| crystal | space group | system | observed | functional | remark | result |
|---|---|---|---|---|---|---|
| non-crystalline Cu56Ca32B12 (at.%) | - | - | - | r²SCAN | a learned potential made the glass | N(E_F) 0.41 per eV per atom; band-structure Sommerfeld coefficient γ_band 1.17 ×10⁻⁴ k_B/K per atom |
| La2AgAl3 | Cm, #8 | - | - | r²SCAN | - | convex hull distance ΔE_hull 13 meV atom⁻¹; cohesive energy E_c 4.06 eV per atom; N(E_F) 0.34 per eV per atom; bare electronic specific heat coefficient γ 4.86 mJ/(mol K²); calculated density 5.38 g/cm^3 |
| LaY2GaC | P4/mmm, #123 | - | - | r²SCAN | - | convex hull distance ΔE_hull 73 meV atom⁻¹; cohesive energy E_c 5.00 eV per atom; N(E_F) 0.27 per eV per atom; bare electronic specific heat coefficient γ 3.15 mJ/(mol K²); calculated density 5.36 g/cm^3 |
| Ni3C | P6322, #182 | - | - | PBEsol+DMFT | - | electronic specific heat coefficient 7.556 mJ/(mol K²) |
| Hf2Mn3Ir | R-3m | - | - | r²SCAN | - | convex hull distance ΔE_hull 0.0 meV atom⁻¹; cohesive energy E_c 5.41 eV per atom; N(E_F) 0.72 per eV per atom; bare electronic specific heat coefficient γ 10.26 mJ/(mol K²); calculated density 12.4 g/cm^3; spin-orbit-corrected formation energy per atom -0.500 eV per atom |
| Y3Au2Ga | P4/mmm, #123 | - | - | r²SCAN | - | convex hull distance ΔE_hull 61 meV atom⁻¹; cohesive energy E_c 4.51 eV per atom; N(E_F) 0.53 per eV per atom; bare electronic specific heat coefficient γ 7.50 mJ/(mol K²); calculated density 8.80 g/cm^3; spin-orbit-corrected formation energy per atom -0.849 eV per atom |
| BaYGe4N7 | P63mc | - | - | r²SCAN | - | vibrational entropy at 50 K 17 J/(mol K); vibrational entropy at 100 K 65 J/(mol K); vibrational entropy at 200 K 164 J/(mol K); vibrational entropy at 298 K 247 J/(mol K); vibrational entropy at 600 K 434 J/(mol K); vibrational entropy at 1000 K 590 J/(mol K) |
| MgNi2SbO6 | R3, #146 | - | - | r2SCAN+U | - | convex hull distance ΔE_hull 31 meV atom⁻¹; N(E_F) 0.21 per eV per atom; bare electronic specific heat coefficient γ 5.0 mJ/(mol K²); calculated density 5.79 g/cm^3; spin-orbit-corrected formation energy per atom -1.698 eV per atom |
| Ba3AlN3 | P63/m, #176 | - | - | r²SCAN | - | heat capacity at constant volume (50 K) 51.8 J/(mol K); heat capacity at constant volume (100 K) 91.7 J/(mol K); heat capacity at constant volume (200 K) 130.2 J/(mol K); heat capacity at constant volume (298 K) 148.4 J/(mol K); heat capacity at constant volume (600 K) 166.6 J/(mol K); heat capacity at constant volume (1000 K) 171.5 J/(mol K) |
| ordered Mg0.5Cd0.5O | I-42d, #122 | - | - | PET-OMAD-S (machine-learned potential) | - | lowest zone-center optical phonon frequency (negative if imaginary) 94.63 cm⁻¹; direction-averaged CLTE at 300 K 2.408 10⁻⁶/K; Gruneisen gamma at 300 K 0.333; constant-pressure heat capacity at 300 K 39.90 J/(mol K); S(298.15 K) 45.10 J/(mol K) |
| NiCo5Al4 | P4/mmm, #123 | at 5 GPa | - | PBEsol+DMFT | - | electronic specific heat coefficient 45.27 mJ/(mol K²) |
| CuMn3Sn2S8 | R3m | - | - | r²SCAN | - | heat capacity at constant volume (50 K) 85 J/(mol K); heat capacity at constant volume (100 K) 199 J/(mol K); heat capacity at constant volume (200 K) 294 J/(mol K); heat capacity at constant volume (298 K) 322 J/(mol K); heat capacity at constant volume (600 K) 342 J/(mol K); heat capacity at constant volume (1000 K) 347 J/(mol K) |
| ZrMnOs | Imma | - | - | r2SCAN+DMFT at 600 K with a fixed double counting | - | minimum of the magnetic-ion character at the VBM and at the CBM (DMFT, 0 if gapless or if the gap is set by a wide band) 0.00 %; electronic heat capacity coefficient by DMFT 24.3 mJ/(mol K²) |
| NiZrS2 | Pnma | - | - | r²SCAN | - | convex hull distance ΔE_hull 11 meV atom⁻¹; cohesive energy E_c 5.43 eV per atom; N(E_F) 0.018 per eV per atom; bare electronic specific heat coefficient γ 0.16 mJ/(mol K²); calculated density 5.17 g/cm^3 |
| Cr6C | C2/m, #12 | - | - | PET-OMat, harmonic, at constant volume, on a structure that the potential relaxed and DFT didn't | - | harmonic heat capacity at 298 K by a learned potential 145.6 J/(mol K) |
| Ag2S | Cmcm, #63 | - | Ag2S (P21/c): heat capacity 75.31 J/(mol K) (298.15 K) | r2SCAN, harmonic, at constant volume | relaxed again to a c axis 8% shorter than its try's | harmonic heat capacity at 298 K by r2SCAN 71.4 J/(mol K) |
| ScNi4Au | F-43m, #216 | - | - | PBEsol+DMFT | - | electronic specific heat coefficient 25.170 mJ/(mol K²) |
| rock-salt NbC | Fm-3m | - | Sommerfeld coefficient 2.6 mJ/(mol K²) (low-temperature specific heat) | r2SCAN with the coupling to phonons | - | electronic heat capacity coefficient calculated with r2SCAN, after any correction for spin-orbit interaction 3.30 mJ/(mol K²) |
| MgGa2SiN4 | I-42m, #121 | - | - | r²SCAN | - | vibrational entropy at 50 K 3.2 J/(mol K); vibrational entropy at 100 K 18.4 J/(mol K); vibrational entropy at 200 K 62.4 J/(mol K); vibrational entropy at 298 K 106.4 J/(mol K); vibrational entropy at 600 K 215.2 J/(mol K); vibrational entropy at 1000 K 309.6 J/(mol K) |
| shandite-type Ni3In2Se2 | - | - | - | PBEsol+DMFT | - | electronic specific heat coefficient 10.535 mJ/(mol K²) |
| Ta2Cu | I4/mmm | - | - | r²SCAN | - | convex hull distance ΔE_hull 79 meV atom⁻¹; cohesive energy E_c 6.53 eV per atom; N(E_F) 0.72 per eV per atom; bare electronic specific heat coefficient γ 5.10 mJ/(mol K²); calculated density 14.77 g/cm^3; spin-orbit-corrected formation energy per atom 0.073 eV per atom |
| PdSnSe3 | C2/m, #12 | - | - | r2SCAN+rVV10 | - | heat capacity at constant volume (50 K) 47.0 J/(mol K); heat capacity at constant volume (100 K) 85.0 J/(mol K); heat capacity at constant volume (200 K) 111.5 J/(mol K); heat capacity at constant volume (298 K) 118.5 J/(mol K); heat capacity at constant volume (600 K) 123.0 J/(mol K); heat capacity at constant volume (1000 K) 124.0 J/(mol K) |
| amorphous W50B27Ta15Si8 | - | - | - | r²SCAN | a learned potential made the glass | S_vib at T = 300 K 3.37 k_B per atom; zero-point vibrational energy 49.5 meV atom⁻¹ |
| Rb2Tl2PdO6 | C2/m | - | - | r²SCAN | - | vibrational entropy at 50 K 38 J/(mol K); vibrational entropy at 100 K 101 J/(mol K); vibrational entropy at 200 K 209 J/(mol K); vibrational entropy at 298 K 295 J/(mol K); vibrational entropy at 600 K 469 J/(mol K); vibrational entropy at 1000 K 605 J/(mol K) |
| CuCN2(100) slab | Cmcm, #63 | film 7.4 angstroms in thickness | - | PBEsol+DMFT | - | electronic specific heat coefficient 4.040 mJ/(mol K²) |
| Ca4Au3Zn | Pmm2, #25 | - | - | r²SCAN | - | convex hull distance ΔE_hull 12 meV atom⁻¹; cohesive energy E_c 3.22 eV per atom; N(E_F) 0.54 per eV per atom; bare electronic specific heat coefficient γ 10.24 mJ/(mol K²); calculated density 6.67 g/cm^3; spin-orbit-corrected formation energy per atom -0.718 eV per atom |
| kalicinite (KHCO3) | - | - | - | r2SCAN+rVV10 | - | heat capacity at constant volume (50 K) 24.0 J/(mol K); heat capacity at constant volume (100 K) 51.0 J/(mol K); heat capacity at constant volume (200 K) 71.4 J/(mol K); heat capacity at constant volume (298 K) 85.2 J/(mol K); heat capacity at constant volume (600 K) 113.4 J/(mol K); heat capacity at constant volume (1000 K) 130.8 J/(mol K) |
| ScCoIn | Pnma, #62 | - | - | r²SCAN | - | convex hull distance ΔE_hull 111 meV atom⁻¹; cohesive energy E_c 3.98 eV per atom; N(E_F) 0.36 per eV per atom; bare electronic specific heat coefficient γ 2.52 mJ/(mol K²); calculated density 6.63 g/cm^3 |
| ordered Sr0.75Ca0.25Au | Im-3m, #229 | - | - | r²SCAN | - | convex hull distance ΔE_hull 66 meV atom⁻¹; cohesive energy E_c 3.41 eV per atom; N(E_F) 0.67 per eV per atom; bare electronic specific heat coefficient γ 3.14 mJ/(mol K²); calculated density 8.52 g/cm^3; spin-orbit-corrected formation energy per atom -0.761 eV per atom |
| Ti3NbN4 | Pmm2, #25 | - | - | PBEsol+DMFT | - | electronic specific heat coefficient 21.704 mJ/(mol K²) |
| Ga2TeS2 | I41md, #109 | - | - | r2SCAN+rVV10 | - | heat capacity at constant volume (50 K) 37.5 J/(mol K); heat capacity at constant volume (100 K) 69.0 J/(mol K); heat capacity at constant volume (200 K) 102.0 J/(mol K); heat capacity at constant volume (298 K) 113.5 J/(mol K); heat capacity at constant volume (600 K) 121.5 J/(mol K); heat capacity at constant volume (1000 K) 123.5 J/(mol K) |
| NbSbTe4 | Cmc21, #36 | - | - | r2SCAN+rVV10 | - | convex hull distance ΔE_hull 110 meV atom⁻¹; cohesive energy E_c 3.49 eV per atom; N(E_F) 0.22 per eV per atom; bare electronic specific heat coefficient γ 3.12 mJ/(mol K²); calculated density 6.69 g/cm^3; spin-orbit-corrected formation energy per atom -0.226 eV per atom |